DFT results

When tetragonal InCu₂Y₂ (110) (P4/mbm) (top layer a half layer of In, then Y) is calculated with DFT (r2SCAN), the displacement of surface indium atoms away from the middle of the slab is -0.22 Å. We ran DFT (r2SCAN) on monoclinic chromium diphosphide (001) (C2/m) (top layer P, then Cr) and found that its displacement of surface phosphorus atoms away from the middle of the slab is -0.14 Å.